First-principles data

Formula	Space group	System	Functional	Remark	Calculated band gap [eV]
Pb5Mg2Se2Te5	R3m	+1.5% biaxial strain in the (0001) plane	HSE06	-	0.96
LiBaTmCl6	P-31c, #163	-	r2SCAN+rVV10	4f levels left out	6.03